We ran r2SCAN with spin–orbit coupling on MgBeSn2P4 (I-4) and found that its relaxation-time-normalized electrical conductivity of the undoped crystal at 900 K is 0.0015 ×10¹⁸ per Ω m s. When ZnSnP14 (Pnma) is calculated with r2SCAN, the electron DOS mass m_de is 2.9 m_0, the N_c at 300 K is 1.3e+20 cm⁻³, the energy separation to the next conduction band is 0.00 eV, the hole mass is 1.5 m_0, the hole DOS mass m_dh is 1.8 m_0 and the effective density of states in the valence band at 300 K is 6e+19 cm⁻³. When Ti2InN (R3m) is calculated with r2SCAN (remark: metallic, and in good metals electrons carry most of the heat), the electronic thermal conductivity from the Wiedemann–Franz law at 300 K is 21 W/(m·K), the B/G ratio is 1.54, the v_l is 6.57 km/s, the shear wave velocity is 3.88 km/s, the average sound velocity is 4.30 km/s, the Debye temp. is 527 K and the glass limit of κ_lat is 1.4 W/(m·K). When Ca2La7 (P-31m) is calculated with r2SCAN, the cell volume per atom is 40 Å³/atom. When Cu2HgSiTe3Se (Cm) (temperature: 300 K) is calculated with r2SCAN+rVV10, the κ_L along a is 1.9 W/(m·K), the κ_ph ∥ b is 1.8 W/(m·K) and the c-axis lattice thermal conductivity is 1.6 W/(m·K). When K3TlF4 (I4/mmm) is calculated with r2SCAN shifted to the HSE06 gap with spin–orbit coupling, the refractive index at 589 nm (E ⊥ c) is 1.64 and the refractive index along the c axis at 589 nm is 1.61. We ran r2SCAN on Hf3IrSi3 (C2/m) and found that its absorption cross section per unit volume of a small sphere in water from 400 to 700 nm is 12 μm²/μm³ and its absorption cross section per unit volume of a small sphere in water from 700 to 1350 nm is 5.2 μm²/μm³. When CaSn2O4 (Imma) is calculated with r2SCAN, the unit cell dimension a is 6.242 angstrom, the lattice constant b is 7.549 angstrom and the c lattice constant is 9.138 angstrom. When CH4LaNaO7P2 (P21/c) is calculated with r2SCAN+rVV10, the ⟨V_Bader⟩(Na) is 8.5 Å^3, the ⟨V_Bader⟩(La) is 18.1 Å^3, the ⟨V_Bader⟩(H) is 3.6 Å^3, the ⟨V_Bader⟩(C) is 12.3 Å^3, the ⟨V_Bader⟩(P) is 3.3 Å^3 and the ⟨V_Bader⟩(O) is 16.0 Å^3. When Mg5SnS4Te2 (P3m1) is calculated with LDA, the electron band mass is 1.04 m_0. We ran PBEsol on ordered Ga0.4Al0.6P0.6As0.4 (Imm2) and found that its direction-averaged hole mass m_h (harmonic mean) is 0.284 m_0, its Hill shear modulus is 45.31 GPa, its Hill Young's modulus E_H is 114.3 GPa, its Poisson's ratio (Voigt–Reuss–Hill average) is 0.261 and its empirical Vickers hardness estimate is 6.842 GPa. When Br on Se's site in Rb2Pd3Se4 (Fddd) is calculated with HSE06 (remark: further charges may be stable), the (0/+) level relative to the valence band maximum is 1.11 eV and the (0/+) level's depth below the conduction band minimum is 0.52 eV.